DFT results

At the r2SCAN+rVV10 with HSE06 band edges level, Se vacancy in In2Te2Se (Cc) (in the growth that favours it most) shows a defect formation energy with E_F halfway between the VBM and CBM of 0.61 eV.

According to r2SCAN with HSE06 band edges, a F-for-O substitution in scheelite-type yttrium tantalate (in the growth that favours it most) has a defect formation energy with E_F halfway between the VBM and CBM of -0.30 eV.

According to r2SCAN with HSE06 band edges, Se on S's site in Ca3SeS2 (P-3m1) (in the growth that favours it most) has a defect formation energy with E_F halfway between the VBM and CBM of 0.08 eV.

At the r2SCAN+rVV10 with HSE06 band edges level, interstitial H in Sr2MgBiSb (Cmc21) (in the growth that favours it most) shows a defect formation energy with E_F halfway between the VBM and CBM of 1.15 eV.

According to r2SCAN with HSE06 band edges, N on O's site in Ca5Ge3O11 (P-1) (site 2i at 0.37 0.34 0.42, in the growth that favours it most) has a defect formation energy with E_F halfway between the VBM and CBM of 2.11 eV.

At the r2SCAN with HSE06 band edges level, a Mg-for-Y substitution in yttrium tantalum oxide (Y3TaO7) (C222_1, No. 20) (site 8c at 0.23 0.27 0.26, in the growth that favours it most) (remark: further charges may be stable) shows a defect formation energy with E_F halfway between the VBM and CBM of 0.46 eV.

At the r2SCAN+rVV10 with HSE06 band edges level, Ag vacancy in AgCd2AlTe4 (I-42m) (in the growth that favours it most) shows a defect formation energy with E_F halfway between the VBM and CBM of 0.06 eV.

At the r2SCAN with HSE06 band edges level, a Mg vacancy in cubic double perovskite barium magnesium tungstate (in the growth that favours it most) shows a defect formation energy with E_F halfway between the VBM and CBM of 1.01 eV.

According to r2SCAN with HSE06 band edges, a Mg-for-Ga substitution in zinc blende gallium phosphide (in the growth that favours it most) has a defect formation energy with E_F halfway between the VBM and CBM of 0.44 eV.

According to r2SCAN with HSE06 band edges, a B vacancy in Mg8B5N10I (Imma, No. 74) (site 8h at 0 0.11 0.1, in the growth that favours it most) has a defect formation energy with E_F halfway between the VBM and CBM of 3.66 eV.

At the r2SCAN with HSE06 band edges level, a Cl-for-O substitution in trirutile-type magnesium tantalate (site 4f at 0.31 0.31 0, in the growth that favours it most) (remark: further charges may be stable) shows a defect formation energy with E_F halfway between the VBM and CBM of 0.47 eV.

According to r2SCAN+rVV10 with HSE06 band edges, a Br vacancy in lithium calcium yttrium bromide (LiCaYBr6) (P-31c, No. 163) (in the growth that favours it most) has a defect formation energy with E_F halfway between the VBM and CBM of 0.15 eV.

At the r2SCAN+rVV10 with HSE06 band edges level, a Te-on-S antisite in Sb2Te2S (R-3m, No. 166) (in the growth that favours it most) shows a defect formation energy with E_F halfway between the VBM and CBM of 0.30 eV.

At the r2SCAN with HSE06 band edges level, a Zr-for-Sc substitution in delafossite AgScO2 (R-3m, No. 166) (in equilibrium with the phases into which the crystal would decompose) (remark: further charges may be stable) shows a defect formation energy with E_F halfway between the VBM and CBM of 1.01 eV.

At the r2SCAN+rVV10 with HSE06 band edges level, a Sn-for-In substitution in silver zinc indium telluride (AgZn2InTe4) (I-42m, No. 121) (in the growth that favours it most) shows a defect formation energy with E_F halfway between the VBM and CBM of 0.68 eV.

At the r2SCAN with HSE06 band edges level, a Zr-on-Ba antisite in barium hexafluorozirconate (Cmme, No. 67) (in the growth that favours it most) shows a defect formation energy with E_F halfway between the VBM and CBM of -2.87 eV.

According to r2SCAN with HSE06 band edges, Ga vacancy in Cu2ScGaO4 (P-3m1) (in the growth that favours it most) has a defect formation energy with E_F halfway between the VBM and CBM of 2.80 eV.

According to r2SCAN+rVV10 with HSE06 band edges, a H interstitial in lanthanum selenide (La10Se19) (P4_2/n, No. 86) (in the growth that favours it most) has a defect formation energy with E_F halfway between the VBM and CBM of 1.30 eV.

At the r2SCAN with HSE06 band edges level, La on Ca's site in Ca3SbBO3 (P63/mmc) (site 2b at 0 0 0.25, in the growth that favours it most) (remark: further charges may be stable) shows a defect formation energy with E_F halfway between the VBM and CBM of 0.51 eV.

At the r2SCAN+rVV10 with HSE06 band edges level, a H interstitial in calcium aluminum antimonide (Ca5Al2Sb6) (Pbam, No. 55) (in the growth that favours it most) (remark: further charges may be stable) shows a defect formation energy with E_F halfway between the VBM and CBM of 1.26 eV.

At the r2SCAN+rVV10 with HSE06 band edges level, a Zr-for-Er substitution in cesium erbium cadmium telluride (CsErCdTe3) (Cmcm, No. 63) (in the growth that favours it most) shows a defect formation energy with E_F halfway between the VBM and CBM of 0.54 eV.

According to r2SCAN+rVV10 with HSE06 band edges, a Se-for-Sb substitution in calcium gallium antimonide (Ca5Ga2Sb6) (Pbam, No. 55) (site 4h at 0.16 0.09 0.5, in the growth that favours it most) (remark: further charges may be stable) has a defect formation energy with E_F halfway between the VBM and CBM of 1.12 eV.

At the r2SCAN+rVV10 with HSE06 band edges level, the Ge self-interstitial in layered monoclinic germanium diselenide (in the growth that favours it most) (remark: further charges may be stable) shows a defect formation energy with E_F halfway between the VBM and CBM of 1.39 eV.

At the r2SCAN with HSE06 band edges level, a H interstitial in lonsdaleite germanium (in the growth that favours it most) (remark: further charges may be stable) shows a defect formation energy with E_F halfway between the VBM and CBM of 2.14 eV.

At the r2SCAN+rVV10 with HSE06 band edges level, Ge on As's site in anorpiment (As2S3) (P-1) (site 2i at 0.06 0.14 0.33, in the growth that favours it most) shows a defect formation energy with E_F halfway between the VBM and CBM of 0.76 eV.

At the r2SCAN with HSE06 band edges level, a Mg-for-Cu substitution in kesterite CZTSe (I-4, No. 82) (site 2c at 0 0.5 0.25, in the growth that favours it most) shows a defect formation energy with E_F halfway between the VBM and CBM of 0.36 eV.

At the r2SCAN with HSE06 band edges level, Ni on Cd's site in Cd3BeS4 (P-43m) (in the growth that favours it most) shows a defect formation energy with E_F halfway between the VBM and CBM of 0.44 eV.

At the r2SCAN with HSE06 band edges level, a Tm-for-Mg substitution in magnesium orthotellurate (R-3, No. 148) (in the growth that favours it most) (remark: further charges may be stable) shows a defect formation energy with E_F halfway between the VBM and CBM of 0.42 eV.

According to r2SCAN with HSE06 band edges, a Si-for-Ga substitution in ordered CuGa0.5Al0.5Se2 (I-42m, No. 121) (in the growth that favours it most) has a defect formation energy with E_F halfway between the VBM and CBM of 0.73 eV.

According to r2SCAN with HSE06 band edges, a F-for-S substitution in Cu2CdSiSe2S2 (C2, No. 5) (in the growth that favours it most) has a defect formation energy with E_F halfway between the VBM and CBM of 1.49 eV.

At the r2SCAN+rVV10 with HSE06 band edges level, Se vacancy in GaSe (C2/m) (site 4i at 0.34 0 0.94, in the growth that favours it most) (remark: further charges may be stable) shows a defect formation energy with E_F halfway between the VBM and CBM of 1.60 eV.

At the r2SCAN+rVV10 with HSE06 band edges level, a Bi vacancy in alpha-magnesium bismuthide (P-3m1, No. 164) (in the growth that favours it most) (remark: further charges may be stable) shows a defect formation energy with E_F halfway between the VBM and CBM of 1.32 eV.